Fe2PdNi9 in P4/mmm, #123 by DFT (PBEsol) => cell volume V 130.7 Å³, number of atoms in the cell 12, volume per atom 10.90 Å³
wurtzite InBi by DFT (PBE) => unit cell volume (Z = 2) 160.2 Å³
Cu4Zn2SnGeSe8 in C2, #5 by PBEsol+D3(BJ) => volume of the conventional unit cell 705.1 Å³, number of formula units Z 2
Ta8W in I4/mmm by r²SCAN+SOC => unit-cell volume 319.9 Å³, number of atoms in the cell 18
Ti5Pt3O in P63/mcm, #193 by DFT (r2SCAN) => cell volume (Z = 2) 259.2 Å³
Na7TaAs4 in Pmn21, #31 by r²SCAN+rVV10 => conventional cell volume (24 atoms) 561.8 Å³
Ag4VO4 in I-4, #82 by DFT (PBEsol) => unit cell volume 257.2 Å³, number of formula units Z 2
CdSTe4 in Pmn21, #31 by SevenNet-0 (machine-learned potential) (remark: doubtful: it relaxed to a cell whose proportions differ from the given one's by over 8%) => cell volume 408.2 Å³, number of formula units Z 2
CrMn4Co10Ge5 in R-3m by DFT (r2SCAN) => volume of the conventional unit cell (hexagonal axes) 689.4 Å³, number of formula units Z 3
Na2B2F7(BF4) in C2, #5 by DFT (PBE) => unit cell volume 619.5 Å³, number of atoms in the cell 32
SnGe3S2Se2 in R3m by DFT-LDA => unit cell volume (hexagonal axes, 24 atoms) 509.5 Å³
Zr2Ti3VO2 in Imm2, #44 by hybrid DFT (HSE06) => unit cell volume (Z = 2) 227.0 Å³
SrYAgSe3 in Cmcm by r²SCAN+rVV10 => unit cell volume 606.7 Å³, number of formula units Z 4
PdAgSn6 in P-1, #2 by hybrid DFT (HSE06) => unit cell volume 196.3 Å³, number of formula units Z 1
RbAuSn3 in I4mm by DFT (r2SCAN) => unit cell volume 290.2 Å³, number of formula units Z 2
TiFeIr6 in P-6m2 by SevenNet-0 (machine-learned potential) (remark: not the ground state) => unit cell volume (8 atoms) 113.2 Å³
Na3Mn2PuO6 in C2/m, #12 by r²SCAN+U => cell volume V 295.0 Å³, number of formula units Z 2
TiNb2O4 in C2/m, #12 by r²SCAN+U => unit-cell volume 672.6 Å³, number of formula units Z 8, volume per atom 12.01 Å³
SnTe in P63/mmc, #194 by DFT (PBEsol) => unit-cell volume (4 atoms) 126.1 Å³
Ru2ZrGa in Fm-3m, #225 by DFT (r2SCAN) => volume of the conventional unit cell (16 atoms) 245.3 Å³
OsCl4 in Cmmm, #65 by r²SCAN+rVV10 => cell volume (10 atoms) 232.8 Å³
ScCoSb in F-43m, #216 by DFT (r2SCAN) => cell volume V 226.9 Å³, number of formula units Z 4
Ba2AgCuS2F2 in P-4m2 by DFT (r2SCAN) => unit-cell volume (8 atoms) 161.0 Å³
Co3Al in I4/mmm, #139 by SevenNet-0 (machine-learned potential) => unit cell volume (Z = 2) 90.29 Å³
BaRuP in P4/nmm by hybrid DFT (HSE06) => volume of the conventional unit cell (6 atoms) 162.7 Å³
CsKGe2As2 in P3m1, #156 by LAK => cell volume 183.5 Å³, number of formula units Z 1
ZnBe3Te4 in I-42m by DFT (r2SCAN) => unit cell volume (16 atoms) 384.6 Å³, volume per atom 24.04 Å³
Y3CuAg2Ga3 in P-62m, #189 by PET-MAD-S 1.6 (machine-learned potential) => cell volume (Z = 1) 182.0 Å³
PtSb2S4 in P4/ncc, #130 by HSE06+D3 => cell volume (Z = 4) 650.4 Å³, volume per atom 23.23 Å³
TaRhAl5 in P4/mmm, #123 by DFT (r2SCAN) => conventional cell volume (7 atoms) 112.1 Å³
DyCuGe in P63mc, #186 by vdW-DF3-opt2 => unit cell volume 111.0 Å³, number of atoms in the cell 6
Ta6Ni3Pt in Amm2 by EAM (force field) => unit cell volume 311.3 Å³, number of atoms in the cell 20, volume per atom 15.57 Å³